Calculated properties

r²SCAN run on HfScIr2 (space group Pm-3m) finished: volume of the conventional unit cell (16 atoms) = 274.0 Å³, volume per atom = 17.12 Å³
PBEsol run on magnesium beryllium selenide MgBeSe2 (space group P3m1, No. 156) finished: unit cell volume (4 atoms) = 85.29 Å³
HSE06 run on K1 Li1 O6 Sb2 (space group P-31m, No. 162) finished: unit-cell volume = 152.1 Å³, number of atoms in the cell = 10
r²SCAN run on FeSi-type cobalt monosilicide finished: unit cell volume (Z = 4) = 84.16 Å³, volume per atom = 10.52 Å³
PBEsol run on Ba2 Bi1 Cl2 O4 Sb1 (space group Amm2, No. 38) finished: conventional cell volume (20 atoms) = 416.3 Å³
SevenNet-l3i5 (machine-learned potential) run on platinum nickel germanide PtNiGe (space group I-4m2, No. 119) finished: cell volume (Z = 2) = 93.00 Å³
PET-OMat-S (machine-learned potential) run on molybdenum cobalt silicide MoCo3Si4 (space group R3, No. 146) finished: volume of the unit cell (hexagonal axes, Z = 3) = 290.1 Å³, volume per atom = 12.09 Å³
MS-B86bl run on Al4 As3 N1 (space group Pm-3m, No. 221) finished: unit cell volume (Z = 1) = 129.4 Å³
rev-vdW-DF2 run on zinc-blende HfC (space group F-43m) finished: volume of the unit cell = 124.6 Å³, number of atoms in the cell = 8
r²SCAN run on potassium cadmium fluoride KCd2F5 (space group Immm, No. 71) finished: unit cell volume (16 atoms) = 233.4 Å³, volume per atom = 14.59 Å³
PBEsol run on BaHfS3 (barium hafnium sulfide) (space group Pnma, No. 62) finished: volume of the conventional unit cell (20 atoms) = 480.5 Å³
PBE+D3(BJ) run on C1 S2 Zr2 (space group I4/mmm, No. 139) finished: cell volume V (Z = 2) = 198.0 Å³